Computed values

TiFeRhGa [F-43m], for T = 300 K; r²SCAN; ω at 50% κph accumulation (100 nm grains) 130 cm-1; ω at 90% κph accumulation (100 nm grains) 227 cm-1
RbCdPO4 [P2_1/m], for T = 300 K; r²SCAN; ω at 50% κph accumulation (100 nm grains) 42 cm-1; ω at 90% κph accumulation (100 nm grains) 175 cm-1
RbMgP [P4/nmm], for T = 600 K; r2SCAN+rVV10; ω at 50% κph accumulation (100 nm grains) 57 cm-1; ω at 90% κph accumulation (100 nm grains) 234 cm-1
CuMn2CrO6 [P1], for T = 300 K; r2SCAN+U; ω at 50% κph accumulation (100 nm grains) 109 cm-1; ω at 90% κph accumulation (100 nm grains) 252 cm-1
Sn2Se3S [Pm], for T = 600 K; r2SCAN+rVV10; ω at 50% κph accumulation (100 nm grains) 61 cm-1; ω at 90% κph accumulation (100 nm grains) 110 cm-1
α-IrSn4, for T = 600 K; r²SCAN; ω at 50% κph accumulation (100 nm grains) 38 cm-1; ω at 90% κph accumulation (100 nm grains) 93 cm-1
Pr4Si3S12 [R3c], for T = 600 K; r²SCAN; ω at 50% κph accumulation (100 nm grains) 41 cm-1; ω at 90% κph accumulation (100 nm grains) 151 cm-1
Li2HgGeSe4 [I-42m], at 300 K; r2SCAN+rVV10; ω at 50% κph accumulation (100 nm grains) 51 cm-1; ω at 90% κph accumulation (100 nm grains) 112 cm-1
Mn3O4 [I41/amd], at 300 K; r2SCAN+U; ω at 50% κph accumulation (100 nm grains) 97 cm-1; ω at 90% κph accumulation (100 nm grains) 334 cm-1
PbMnO(BO3) [Pnma], for T = 600 K; r2SCAN+U; ω at 50% κph accumulation (100 nm grains) 49 cm-1; ω at 90% κph accumulation (100 nm grains) 314 cm-1
Sr3Si2As4 [C2/c], for T = 600 K; r2SCAN+rVV10; ω at 50% κph accumulation (100 nm grains) 55 cm-1; ω at 90% κph accumulation (100 nm grains) 120 cm-1
Sm4Si2O7S3 [I4_1/amd], for T = 600 K; r²SCAN; ω at 50% κph accumulation (100 nm grains) 55 cm-1; ω at 90% κph accumulation (100 nm grains) 272 cm-1